First-principles data

vdW-DF-C09 predicts that In2PbBr6 (R3) has a unit-cell volume (hexagonal axes) of 819.1 Å³ and a number of formula units Z of 3.
r2SCAN+U predicts that LiCo4AlO8 (F-43m) has a unit cell volume of 500.1 Å³ and a number of atoms in the cell of 56.
r2SCAN meta-GGA gives GeNbTe6 (Pm) a cell volume V of 238.0 Å³, a number of formula units Z of 1 and a volume per atom of 29.75 Å³.
DFT (PBEsol) predicts that Sr2Au3Bi (P2_1/m) has a conventional cell volume (Z = 2) of 306.4 Å³ and a volume per atom of 25.53 Å³.
r2SCANh gives LiBiSe2 (P-3m1) a volume of the unit cell of 97.48 Å³ and a number of atoms in the cell of 4.
HSE06 hybrid DFT gives HfMo2O8 (C222) a conventional cell volume of 564.1 Å³, a number of formula units Z of 4 and a volume per atom of 12.82 Å³.
SevenNet-l3i5 (machine-learned potential) predicts that LaRhF6 (R-3) has a volume of the conventional unit cell (hexagonal axes) of 471.8 Å³ and a number of atoms in the cell of 24.
revPBE predicts that chalcocyanite (CuSO4) (remark: it relaxed far from the starting structure) has a cell volume of 319.7 Å³, a number of atoms in the cell of 24 and a volume per atom of 13.32 Å³.
rVV10 predicts that AsSbSeTe2 (R3m) has a unit cell volume (hexagonal axes, Z = 6) of 893.2 Å³ and a volume per atom of 29.77 Å³.
PBE+U predicts that Pb3NiNb2O9 (Cm) has a cell volume of 420.6 Å³ and a number of formula units Z of 2.
HSE06 hybrid DFT predicts that Cu2InAlTe4 (I-4) has a unit cell volume of 465.6 Å³, a number of atoms in the cell of 16 and a volume per atom of 29.10 Å³.
r2SCAN+U gives CsBaPuO4 (I4mm) a unit cell volume (Z = 2) of 273.4 Å³.
GFN1-xTB (tight binding) gives Pb3SnSe4 (Cmmm) a unit cell volume (Z = 2) of 399.1 Å³.
DFT (PBEsol) predicts that Mo2ZnN (P6_3/mmc) has a cell volume V of 98.75 Å³, a number of atoms in the cell of 8 and a volume per atom of 12.34 Å³.
GFN1-xTB (tight binding) predicts that In2AlP2As (P3m1) has a unit-cell volume (6 atoms) of 148.7 Å³.
DFT (PBE) gives ordered Ge0.2Si0.8C (R3m) a cell volume V (hexagonal axes) of 325.0 Å³ and a number of atoms in the cell of 30.
MACE-MPA-0 (machine-learned potential) predicts that MgPbMn2Te4 (R3m) (remark: not the ground state) has a unit-cell volume (hexagonal axes, 24 atoms) of 873.5 Å³.
DFT (PBE) predicts that α-Sn (Fd-3m) has a unit cell volume of 292.1 Å³ and a number of atoms in the cell of 8.
DFT (PBEsol) predicts that ZrTiC2 (Pmmn) has a unit-cell volume (8 atoms) of 89.70 Å³.
r2SCAN meta-GGA gives CaAu2In (P6_3/mmc) a conventional cell volume (Z = 2) of 177.8 Å³.
r2SCAN meta-GGA gives Sr8Al12AsO24I (P-43m) a conventional cell volume (46 atoms) of 827.5 Å³ and a volume per atom of 17.99 Å³.
MS1 predicts that AlB3P2Sb2 (Cmm2) has a unit-cell volume of 273.2 Å³, a number of atoms in the cell of 16 and a volume per atom of 17.07 Å³.
r2SCAN+rVV10 predicts that V7S12 (C2/m) has a volume of the unit cell of 633.1 Å³ and a number of formula units Z of 2.
r2SCAN+U predicts that Cu2MgO4 (P2/m) has a cell volume (7 atoms) of 86.80 Å³.
r2SCAN meta-GGA predicts that Fe2RuIr9 (P4/mmm) has a cell volume V of 166.6 Å³, a number of atoms in the cell of 12 and a volume per atom of 13.88 Å³.
r2SCAN+U gives Rb2FeO3 (C2/c) a unit-cell volume (Z = 4) of 406.3 Å³.
DFT (PBEsol) predicts that YScTaNbO8 (P2) has a volume of the conventional unit cell of 143.5 Å³ and a number of atoms in the cell of 12.
r2SCAN meta-GGA predicts that CoIrSi (P6_3/mmc) has a volume of the unit cell of 71.64 Å³, a number of atoms in the cell of 6 and a volume per atom of 11.94 Å³.
DFT (PBEsol) predicts that LaAu2Cd2 (I4/mmm) has a volume of the conventional unit cell (10 atoms) of 227.2 Å³ and a volume per atom of 22.72 Å³.
HSE06 hybrid DFT predicts that Ba6Mo3TeO18 (R3) has a unit cell volume (hexagonal axes) of 1257 Å³ and a number of formula units Z of 3.
BEEF-vdW predicts that SrCaAu2Zn2 (P-3m1) has a cell volume of 148.9 Å³, a number of atoms in the cell of 6 and a volume per atom of 24.82 Å³.
rev-vdW-DF2 predicts that WMo6C7 (P-6m2) has a unit cell volume (14 atoms) of 144.7 Å³.